Calculated properties

GaMo in P4/nmm
functional: r²SCAN
quadrupole coupling size (Ga): 33.9 MHz
highest NQR line (Ga): 16.9 MHz

GaAs0.5625Sb0.4375/Zn0.6875Cd0.3125Se0.5625Te0.4375 heterojunction on a (110) GaAs0.5625Sb0.4375 substrate
functional: HSE06+SOC
hole barrier from the first layer into the second: 0.701 eV
computed first layer's gap: 0.747 eV
computed second layer's gap: 1.615 eV

MoW in P21/m
functional: r²SCAN
lattice constant a: 2.738 Å
lattice constant b: 4.469 Å
lattice constant c: 5.241 Å
density: 14.72 g/cm³
mean distance to the nearest neighbour: 2.732 Å
mean distance from Mo to its 8 nearest neighbours: 2.736 Å

Ni3ZnC in Pm-3m
functional: r²SCAN-L
density of states within about 0.2 eV of the Fermi level: 0.956 states/eV per atom

Ge8SeTe7 in R3m, V_Te (q = 0) center, site 9b at 0.17 0.83 0.6, Te-rich
functional: r²SCAN+rVV10
change of net moment: 0.0 μB

stannite Cu2SiTe4Zn, H_i center, in the growth that favours it most
functional: r²SCAN+rVV10 with HSE06 band edges
formation energy with Fermi level at valence band top (charge +1): 1.50 eV
formation energy with Fermi level at valence band top (charge -1): 2.09 eV

C2H6OS in P21/c
functional: r²SCAN+rVV10
elastic constant (C44): 2.5 GPa
elastic constant (C55): 7.9 GPa
elastic constant (C66): 7.7 GPa
elastic constant (C15): -0.8 GPa
elastic constant (C25): 0.4 GPa
elastic constant (C35): -0.8 GPa

A-type Dy2O3, C_O center, site 1a at 0 0 0
functional: r²SCAN with HSE06 band edges
remark: further charges may be stable
zero phonon line (electron capture at charge 0): 2.99 eV
relaxation energy (electron capture at charge 0): 0.79 eV
mean phonon energy (electron capture at charge 0): 49 meV
lower bound on the Huang Rhys factor (electron capture at charge 0): 16.0
classical barrier to nonradiative capture (electron capture at charge 0): 1.54 eV
emission peak if radiative (electron capture at charge 0): 2.21 eV

CuO10Si4Zn in P4/ncc
functional: r²SCAN+U
nearest neighbours (Si–O): 1.61 Å
nearest neighbours (Cu–O): 1.97 Å
nearest neighbours (Zn–O): 2.10 Å

La2Sc2Ge2N in I4/mmm
functional: LDA (VWN)
density of states within about 0.2 eV of the Fermi level: 0.866 states/eV per atom

Ba4Cu4SSe4Te in P-1
functional: MACE-MPA-0 (machine-learned potential)
volume: 26.8 Å³/atom

O6Se2Th in P21/c
functional: r²SCAN
electrons per atom (filled shells, O 2p): 4.8
band centre from the valence band top (filled shells, O 2p): -2.55 eV

GeSe2 in Fdd2, holes
functional: HSE06+SOC
Seebeck coefficient at 600 K (doping 1e+18 per cm³): 763 μV/K
Seebeck coefficient at 600 K (doping 1e+19 per cm³): 565 μV/K
Seebeck coefficient at 600 K (doping 1e+20 per cm³): 367 μV/K
Seebeck coefficient at 600 K (doping 1e+21 per cm³): 175 μV/K

S3Sc2 in R-3c, +0.8% biaxial strain in the (11-20) plane
functional: RS-DDH
computed smallest direct gap: 2.772 eV
measured: unstrained S3Sc2 (Fddd): band gap = 2.78 eV

GeP4SiZn2 in I-4, Al_Zn center, site 2a at 0 0 0
functional: HSE
transition level above valence band (+1/0): 1.83 eV
transition level below conduction band (+1/0): 0.05 eV

MoCrMnGa in F-43m
functional: r²SCAN
formation energy: 0.02 eV/atom

Au4CdInY2 in P4/mmm
functional: r²SCAN
states at the Fermi level: 0.46 per eV per atom

InPdY in Pnma
functional: r²SCAN
absorption of a small sphere in water (400 to 700 nm): 21 μm²/μm³
absorption of a small sphere in water (700 to 1350 nm): 5.4 μm²/μm³

Nb4Ta3 in I4/mmm
functional: GGA-PBEsol
elastic constant C33: 279.5 GPa
elastic constant C44: 43.03 GPa
Poisson's ratio (Hill average): 0.378
longitudinal speed of sound in a polycrystal: 4.608 km/s
transverse speed of sound in a polycrystal: 2.042 km/s
elastic Debye temperature: 263.8 K

Zr2Au3Zn3 in R3m
functional: r²SCAN
interband ε2 (3 eV): 16
interband ε2 (5 eV): 9.8

CsI6KTc in P312
functional: r²SCAN+rVV10
sizes of spin moments (with spin-orbit coupling, Tc): 2.33 μB

HfPt2S10Ta2 in C2/m, -0.75% biaxial strain in the (100) plane
functional: rVV10
lowest optical phonon at the zone centre (negative if imaginary): 46.58 cm⁻¹

Cl3CsMn in Pm-3m, +1.5% biaxial strain in the (001) plane
functional: GGA-PBEsol
density: 3.820 g/cm³
mean distance to the nearest neighbour: 2.716 Å
shortest distance from Cl to its first shell of neighbours: 2.475 Å
longest distance from Cl to its first shell of neighbours: 2.541 Å
strain normal to the (001) plane: -1.119 %
measured: unstrained Cl3CsMn (Cl3CsMn I (rhombohedral, 9-layer), R-3m): density = 3.49 g/cm³ (X-ray density)

C7H3KN2O6 in C2/c
functional: r²SCAN+rVV10 shifted to the HSE06 gap
refractive index at 589 nm (at 24° from a): 1.46
refractive index at 589 nm (along b): 1.96
refractive index at 589 nm (at 21° from c): 1.98